Computed values

The (110) surface of Pt4CuGa in C2/m (10.8 Å film) was studied in HISS, where its work function equals 4.8 eV. Within r2SCAN+U, RbCaUBr6 in P-31c, no. 163 is found to have a d_NN(Ca–Br) of 2.90 Å, a d_NN(U–Br) of 2.93 Å and a d_NN(Rb–Br) of 3.46 Å. Within r²SCAN, Au7Ge in Fm-3m is found to have a N(E_F) with SOC of 0.27 per eV per atom. Hole carriers in Hg3SiS2F6 in P-3m1, no. 164 was studied in r2SCAN+SOC, where its maximum S²σ/τ at 300 K equals 14 ×10¹⁰ W/(m K² s), its maximum S²σ/τ at 600 K equals 22 ×10¹⁰ W/(m K² s) and its maximum S²σ/τ at 900 K equals 23 ×10¹⁰ W/(m K² s). Within r2SCAN with HSE06 band edges, an O vacancy in K2SnS6O21 in P-3, no. 147 (6g (0.18, 0.75, 0.47), in the defect's most favourable growth limit) (remark: further charges may be stable) is found to have an energy of formation for net charge +1 with the electron chemical potential at the VBM of -0.49 eV and an energy of formation for net charge 0 with the electron chemical potential at the VBM of 0.53 eV. Within r²SCAN, Mn6InSb in P-6m2, no. 187 is found to have a bulk modulus B_0 of 68 GPa. Within HSE06+SOC, MgGe2Se3 in Immm, no. 71 is found to have a 600 K conductivity-to-relaxation-time ratio (undoped) of 0.0018 ×10¹⁸ per Ω m s and a 900 K conductivity-to-relaxation-time ratio (undoped) of 0.064 ×10¹⁸ per Ω m s. Sc2GaAl2 in P4/mbm, no. 127 was studied in r²SCAN, where its modulus of the gallium nuclear quadrupole coupling e²Qq/h equals 2.09 MHz, its highest pure quadrupole resonance frequency of gallium equals 1.05 MHz, its electric field gradient V_zz at Al equals -2.51 ×10²¹ V/m², its Al quadrupolar asymmetry parameter η_Q equals 0.85, its modulus of the aluminum nuclear quadrupole coupling e²Qq/h equals 8.91 MHz and its highest pure quadrupole resonance frequency of aluminum equals 2.41 MHz. La3MgAg2 in P4/mmm, no. 123 was studied in r²SCAN, where its reflectance at 450 nm equals 47 %, its reflectance at 550 nm equals 54 %, its reflectance at 633 nm equals 56 % and its reflectance at 650 nm equals 57 %. Within HSE06, ZrHfN2 in R-3m, no. 166 (at the lattice parameters of YHfN2) is found to have a density of states within about 0.2 eV of the Fermi energy of 0.302 states/eV per atom and a mean magnitude of the group velocity on the Fermi surface of 8.312 10⁵ m/s. Within v2-sregTM, TiNbFe3Pt3 in Pmmm, no. 47 (superlattice with a 2 + 2 repeat) (remark: doubtful) is found to have a magnetic moment per atom of 0.6 μB/atom. a tetragonal copper indium diselenide (103)/tetragonal silver gallium selenide (103) junction, coincidence cell 2 was studied in r2SCAN+rVV10 with HSE06 band edges (remark: not checked against measurements), where its valence band discontinuity ΔE_v (positive if higher in the film) equals 0.30 eV and its conduction band discontinuity ΔE_c (positive if higher in the film) equals -0.35 eV.